Simulation summary

crystal & space group & system & method & result \\
\hline
Ba$_{2}$Cu$_{3}$O$_{4}$F$_{2}$ & I4/mmm, no. 139 & at 300 K & r²SCAN & heat-carrier mean free path (median) 2.5 nm; median group velocity of heat-carrying phonons 2.5 km/s; median heat-carrier lifetime 1.2 ps \\
Ca$_{9}$Bi$_{3}$N$_{2}$ & P-3m1, no. 164 & - & r²SCAN+rVV10 & elastic stiffness C11 98.2 GPa; elastic stiffness C12 23.5 GPa; elastic stiffness C13 17.6 GPa; elastic stiffness C33 102 GPa; elastic stiffness C44 29.8 GPa; elastic stiffness C14 -8.9 GPa \\